* monoclinic SbTeSe (C2/m), electron carriers: HSE06 + spin-orbit coupling Seebeck coefficient (1e+18 cm⁻³ doping, 300 K) -341 uV/K, Seebeck coefficient (1e+19 cm⁻³ doping, 300 K) -170 uV/K, Seebeck coefficient (1e+20 cm⁻³ doping, 300 K) -62 uV/K, Seebeck coefficient (1e+21 cm⁻³ doping, 300 K) -33 uV/K
* Na4BeAlSi4O12Cl (I-4), holes: r2SCAN + spin-orbit coupling (remark: The holes are so heavy that they may hop rather than move in bands, which the calculation assumes) Seebeck coefficient (1e+18 cm⁻³ doping, 300 K) 783 uV/K, Seebeck coefficient (1e+19 cm⁻³ doping, 300 K) 584 uV/K, Seebeck coefficient (1e+20 cm⁻³ doping, 300 K) 386 uV/K, Seebeck coefficient (1e+21 cm⁻³ doping, 300 K) 185 uV/K
* monoclinic SrCa(O2)2 (C2), p-type transport: r2SCAN + spin-orbit coupling Seebeck coefficient (1e+18 cm⁻³ doping, 300 K) 596 uV/K, Seebeck coefficient (1e+19 cm⁻³ doping, 300 K) 399 uV/K, Seebeck coefficient (1e+20 cm⁻³ doping, 300 K) 212 uV/K, Seebeck coefficient (1e+21 cm⁻³ doping, 300 K) 99 uV/K
* BaCa2As2 (P-3m1), electrons: r2SCAN + spin-orbit coupling Seebeck coefficient (1e+18 cm⁻³ doping, 300 K) -533 uV/K, Seebeck coefficient (1e+19 cm⁻³ doping, 300 K) -336 uV/K, Seebeck coefficient (1e+20 cm⁻³ doping, 300 K) -154 uV/K, Seebeck coefficient (1e+21 cm⁻³ doping, 300 K) -42 uV/K
* monoclinic HfZrTiNi2Pd2As4 (Pm), p-type transport: HSE06 + spin-orbit coupling Seebeck coefficient (1e+18 cm⁻³ doping, 300 K) 0 uV/K, Seebeck coefficient (1e+19 cm⁻³ doping, 300 K) 1 uV/K, Seebeck coefficient (1e+20 cm⁻³ doping, 300 K) 9 uV/K, Seebeck coefficient (1e+21 cm⁻³ doping, 300 K) 32 uV/K
* monoclinic tungsten trioxide (P21/c), electron carriers: HSE06 + spin-orbit coupling Seebeck coefficient (1e+18 cm⁻³ doping, 300 K) -506 uV/K, Seebeck coefficient (1e+19 cm⁻³ doping, 300 K) -314 uV/K, Seebeck coefficient (1e+20 cm⁻³ doping, 300 K) -148 uV/K, Seebeck coefficient (1e+21 cm⁻³ doping, 300 K) -25 uV/K
* orthorhombic GaNb3O9 (Pmc21), electron carriers: r2SCAN + spin-orbit coupling Seebeck coefficient (1e+18 cm⁻³ doping, 300 K) -623 uV/K, Seebeck coefficient (1e+19 cm⁻³ doping, 300 K) -425 uV/K, Seebeck coefficient (1e+20 cm⁻³ doping, 300 K) -234 uV/K, Seebeck coefficient (1e+21 cm⁻³ doping, 300 K) -86 uV/K
* monoclinic Cu2HgSnTe2Se2 (C2), electron carriers: r2SCAN + spin-orbit coupling (remark: The undoped crystal's own electrons and holes change the coefficient by 10 μV/K or more up to 10¹⁹ per cm³ at 300 K, up to 10¹⁹ at 600 K and up to 10²⁰ at 900 K, and the second set's often at heavier doping and lower temperature too. Those values hang on the overlap, and on giving electrons and holes the same relaxation time. r2SCAN can close a real gap. HSE06 gives these bands a gap of 0.27 eV) Seebeck coefficient (1e+18 cm⁻³ doping, 300 K) -71 uV/K, Seebeck coefficient (1e+19 cm⁻³ doping, 300 K) -98 uV/K, Seebeck coefficient (1e+20 cm⁻³ doping, 300 K) -51 uV/K
* Ag4P2S7 (C2/c), electrons: r2SCAN + spin-orbit coupling Seebeck coefficient (1e+18 cm⁻³ doping, 300 K) -534 uV/K, Seebeck coefficient (1e+19 cm⁻³ doping, 300 K) -337 uV/K, Seebeck coefficient (1e+20 cm⁻³ doping, 300 K) -149 uV/K
* orthorhombic SrLaAgSeS2 (Cmcm), electron carriers: r2SCAN + spin-orbit coupling Seebeck coefficient (1e+18 cm⁻³ doping, 300 K) -523 uV/K, Seebeck coefficient (1e+19 cm⁻³ doping, 300 K) -327 uV/K, Seebeck coefficient (1e+20 cm⁻³ doping, 300 K) -143 uV/K, Seebeck coefficient (1e+21 cm⁻³ doping, 300 K) -35 uV/K
* tetragonal BaSr3Bi2O (I4mm), p-type transport: r2SCAN + spin-orbit coupling (remark: The undoped crystal's own electrons and holes change the coefficient by 10 μV/K or more up to 10¹⁹ per cm³ at 900 K, and the second set's often at heavier doping and lower temperature too. Those values hang on the gap, and on giving electrons and holes the same relaxation time. r2SCAN usually makes a gap too narrow. HSE06 gives these bands a gap of 0.68 eV) Seebeck coefficient (1e+18 cm⁻³ doping, 300 K) 373 uV/K, Seebeck coefficient (1e+19 cm⁻³ doping, 300 K) 188 uV/K, Seebeck coefficient (1e+20 cm⁻³ doping, 300 K) 46 uV/K
* BiAsO4 (P21/c), holes: HSE06 + spin-orbit coupling Seebeck coefficient (1e+18 cm⁻³ doping, 300 K) 723 uV/K, Seebeck coefficient (1e+19 cm⁻³ doping, 300 K) 524 uV/K, Seebeck coefficient (1e+20 cm⁻³ doping, 300 K) 327 uV/K, Seebeck coefficient (1e+21 cm⁻³ doping, 300 K) 135 uV/K